Crystal	Symmetry	Case	Method	Result
hexagonal Ba3Zn3Bi4	P6_3/mmc	spin polarisation off	r2SCAN meta-GGA	density 6.33 g/cm³; cohesive energy 2.58 eV/atom
orthorhombic PaFeH5	Immm	-	r2SCAN meta-GGA	sizes of spin moments (with spin-orbit coupling, Pa) 0.45 μB; sizes of spin moments (with spin-orbit coupling, Fe) 0.65 μB
Mg2Co3O8	P-1	-	r2SCAN+U	elastic constant (C11) 325 GPa; elastic constant (C12) 105 GPa; elastic constant (C13) 96.1 GPa; elastic constant (C22) 335 GPa; elastic constant (C23) 88.0 GPa; elastic constant (C33) 286 GPa
monoclinic Ba2Ag2Se3	C2/m	-	r2SCAN+rVV10	formation energy -1.41 eV per atom